When Li2Sm2Zn15 (0001) (R-3m) is calculated with RPBE (remark: relaxed again to a volume 8% larger than its try's), the adsorption energy of N by RPBE is -0.62 eV. We ran RPBE on HfSi (111) (Cmcm) and found that its adsorption energy of N by RPBE is -1.01 eV, its adsorption energy of O by RPBE is -1.35 eV and its adsorption energy of N less that of O by RPBE is 0.34 eV.